When holes in 1T-titanium disulphide is calculated with HSE06 + SOC, the Seebeck coefficient at 300 K and a carrier concentration of 1e+18 cm⁻³ is 417 μV/K, the Seebeck coefficient at 300 K and a carrier concentration of 1e+19 cm⁻³ is 232 μV/K, the Seebeck coefficient at 300 K and a carrier concentration of 1e+20 cm⁻³ is 106 μV/K and the Seebeck coefficient at 300 K and a carrier concentration of 1e+21 cm⁻³ is 42 μV/K.